{"compound": "ScCoAs₂", "space_group": "P4/nmm, #129", "method": "DFT (r2SCAN)", "unit cell volume [Å³]": 130.3, "number of formula units Z": 2}
{"compound": "MgZn5SSe5", "space_group": "Cm", "method": "hybrid DFT (HSE06)", "unit cell volume [Å³]": 534.3, "number of atoms in the cell": 24}
{"compound": "InN (indium nitride)", "space_group": "P6₃/mmc, #194", "method": "GFN1-xTB (tight binding)", "unit cell volume [Å³]": 60.74, "number of formula units Z": 2}
{"compound": "AuCl₃ (gold(III) chloride)", "space_group": "P2₁/c, #14", "method": "rev-vdW-DF2", "unit cell volume (Z = 4) [Å³]": 414.6, "volume per atom [Å³]": 25.91}